Calculated properties

## triclinic CuZn₄(TeO₃)₄Cl₂ in P1̄, No. 2
HSE06 results
maximum absolute local magnetic moment on Cu (atomic-sphere integration): 0.74 Bohr magnetons